Formula & Theory & Polycrystalline longitudinal sound velocity [km s⁻¹] & S-wave velocity V_S of the polycrystalline aggregate [km s⁻¹] & Debye temperature (T_D) derived from the elastic tensor [K] \\
\hline
kyawthuite (bismuth antimonate) & r2SCAN, from the elastic constants & 4.72 & 2.78 & 376 \\